orthorhombic InIr2Y2 in Immm by optB86b-vdW (remark: doubtful: it includes the strain energy of another functional's geometry) => formation energy -0.78 eV/atom